Calculated properties

Compound; Symmetry; System; Theory; Result
RuIn3; P42/mnm; +2.4% uniaxial strain along [110]; vdW-DF; "elastic strain energy 4.380 meV/atom; uniaxial stress (+ tensile, − compressive) 2.334 GPa"
CaMgCu2Si2; P-3m1; -; r²SCAN; "lightness (L*) 68; redness (a*) -3; b* (CIELAB color) -9; chroma in the CIE L*a*b* colour space 9"